DFT (r2SCAN) run on FeTlO2 (I-42d) finished: unit cell volume (16 atoms) = 262.2 Å³
DFT (LDA) run on CoNiS2 (P-4m2) finished: unit cell volume = 56.80 Å³, number of formula units Z = 1
r²SCAN+D3(BJ) run on WNbS2Se2 (P-3m1) finished: unit cell volume = 238.9 Å³, number of atoms in the cell = 12
DFT (r2SCAN) run on Au3Pt (C2/m) finished: unit cell volume (Z = 2) = 135.2 Å³
r²SCAN+rVV10 run on Mg10ZrHf (C2/m) finished: unit cell volume = 523.4 Å³, number of formula units Z = 2
DFT (r2SCAN) run on LiKO (Cmce) finished: unit cell volume = 349.0 Å³, number of atoms in the cell = 24
DFT (LDA) run on TiAg (Pm-3m) finished: unit cell volume (2 atoms) = 32.82 Å³
revPBE run on EuKPSe4 (P21/m) finished: unit cell volume (Z = 2) = 459.9 Å³
rSCAN run on CdMg2BN3 (P63/mmc) finished: unit cell volume (14 atoms) = 191.3 Å³
DFT-PBEsol run on Al3AuY3 (C2/m) finished: unit cell volume = 639.5 Å³, number of atoms in the cell = 28
BEEF-vdW run on PdRhY2 (I4/mmm) finished: unit cell volume = 169.6 Å³, number of atoms in the cell = 8, volume per atom = 21.21 Å³
rev-vdW-DF2 run on MoSi15F64 (P-43m) finished: unit cell volume (80 atoms) = 1284 Å³, volume per atom = 16.05 Å³